We ran HSE06 + SOC on conduction electrons in tetragonal SrZrO3 in I4/mcm, tetragonal and found that its maximum S²σ/τ at 300 K is 11 ×10¹⁰ W/(m K² s), its maximum S²σ/τ at 600 K is 36 ×10¹⁰ W/(m K² s) and its maximum S²σ/τ at 900 K is 68 ×10¹⁰ W/(m K² s).
When conduction electrons in ramsdellite TiO2 in Pnma, orthorhombic is calculated with r²SCAN + SOC, the maximum S²σ/τ at 300 K is 16 ×10¹⁰ W/(m K² s), the maximum S²σ/τ at 600 K is 37 ×10¹⁰ W/(m K² s) and the maximum S²σ/τ at 900 K is 47 ×10¹⁰ W/(m K² s).